Computed values

CaMoSbO6 in #15 by r2SCAN+U => shear modulus 45.2 GPa, Young's modulus 119 GPa, Poisson ratio 0.31, density 4.90 g/cm³, hydrostatic bulk modulus 90.8 GPa, universal anisotropy index 1.2
C16H10Br12 in #2 by r2SCAN+rVV10 => shear modulus 6.6 GPa, Young's modulus 16.6 GPa, Poisson ratio 0.26, density 3.05 g/cm³, hydrostatic bulk modulus 11.6 GPa, universal anisotropy index 0.43
LaPt3P in I4mm by r²SCAN => shear modulus 61.7 GPa, Young's modulus 165 GPa, Poisson ratio 0.34, density 13.7 g/cm³, hydrostatic bulk modulus 167 GPa, universal anisotropy index 0.07
orthopyroxene-type cobalt metasilicate by r2SCAN+U => shear modulus 63.2 GPa, Young's modulus 158 GPa, Poisson ratio 0.25, density 4.21 g/cm³, hydrostatic bulk modulus 103 GPa, universal anisotropy index 0.12; vs lab value: density = 4.222 g/cm³ (orthopyroxene)
LaB2C in #51 by r²SCAN => shear modulus 103 GPa, Young's modulus 248 GPa
Cs2LiTlF6 in #225 by r²SCAN => shear modulus 13 GPa, Young's modulus 36 GPa
Ni5Cu4 in #139 by r²SCAN => shear modulus 76.8 GPa, Young's modulus 204 GPa, Poisson ratio 0.32, density 9.30 g/cm³, hydrostatic bulk modulus 194 GPa, universal anisotropy index 1.4
Y3RhPd2InSn2 in Amm2 by r²SCAN => shear modulus 41.4 GPa, Young's modulus 110 GPa, Poisson ratio 0.32, density 8.04 g/cm³, hydrostatic bulk modulus 104 GPa, universal anisotropy index 0.91
Ga2Al2As2O9 in #55 by r²SCAN => shear modulus 70.8 GPa, Young's modulus 176 GPa, Poisson ratio 0.25, density 4.64 g/cm³, hydrostatic bulk modulus 114 GPa, universal anisotropy index 0.54
stannous sulfate in #2 by r2SCAN+rVV10 => shear modulus 14.5 GPa, Young's modulus 37.0 GPa, Poisson ratio 0.28, density 4.16 g/cm³, hydrostatic bulk modulus 25.2 GPa, universal anisotropy index 2.9; vs lab value: SnSO4 (Pnma): density = 4.15 g/cm³ (experimental, not X-ray)
Ba2AuTe2F2 in #115 by r2SCAN+rVV10 => shear modulus 20.9 GPa, Young's modulus 55.0 GPa, Poisson ratio 0.32, density 6.95 g/cm³, hydrostatic bulk modulus 47.3 GPa, universal anisotropy index 1.4
C8H20N14Ni in #2 by r2SCAN+rVV10 => shear modulus 10.1 GPa, Young's modulus 26.2 GPa, Poisson ratio 0.30, density 1.80 g/cm³, hydrostatic bulk modulus 18.0 GPa, universal anisotropy index 4.1
Sc6P5 in #12 by r²SCAN => shear modulus 60.6 GPa, Young's modulus 147 GPa, Poisson ratio 0.22, density 3.19 g/cm³, hydrostatic bulk modulus 86.3 GPa, universal anisotropy index 0.31
DyNi2In in #51 by r2SCAN+rVV10 => shear modulus 51 GPa, Young's modulus 132 GPa
LaPdPb in #189 by r²SCAN => shear modulus 35.4 GPa, Young's modulus 92.7 GPa, Poisson ratio 0.31, density 10 g/cm³, hydrostatic bulk modulus 80.5 GPa, universal anisotropy index 0.07
lanthanum fluoride in #194 by r²SCAN => shear modulus 35.0 GPa, Young's modulus 95.8 GPa, Poisson ratio 0.37, density 5.92 g/cm³, hydrostatic bulk modulus 122 GPa, universal anisotropy index 1.5; vs lab value: LaF3 (P-3c1): shear modulus = 46 GPa, Young's modulus = 120 GPa, Poisson's ratio = 0.32, density = 5.9 g/cm³ (293 K); LaF3 (tysonite, P-3c1): bulk modulus = 104.9 GPa
KFe2Se3 in #63 by r²SCAN => shear modulus 9.8 GPa, Young's modulus 25.1 GPa, Poisson ratio 0.28, density 4.12 g/cm³, hydrostatic bulk modulus 18.3 GPa, universal anisotropy index 1.4
Nb2CuSi2 in #71 by r²SCAN => shear modulus 111 GPa, Young's modulus 281 GPa
Au3SnSb2 in #139 by r²SCAN => shear modulus 20.4 GPa, Young's modulus 56.3 GPa, Poisson ratio 0.38, density 11.3 g/cm³, hydrostatic bulk modulus 79.1 GPa, universal anisotropy index 6.5
CsNaZr6Co2P4S4 in R-3m by r²SCAN => shear modulus 56 GPa, Young's modulus 141 GPa
Cs2BeSnTe4 in #15 by r²SCAN => shear modulus 9 GPa, Young's modulus 23 GPa
ZrNi5Sb in #123 by r²SCAN => shear modulus 45.1 GPa, Young's modulus 123 GPa, Poisson ratio 0.37, density 8.48 g/cm³, hydrostatic bulk modulus 156 GPa, universal anisotropy index 0.72
Ca2IrInC in #123 by r²SCAN => shear modulus 46.5 GPa, Young's modulus 117 GPa, Poisson ratio 0.26, density 6.49 g/cm³, hydrostatic bulk modulus 71.8 GPa, universal anisotropy index 4.9
Sn2AsTe in #166 by GGA-PBEsol => shear modulus 20 GPa, Young's modulus 54 GPa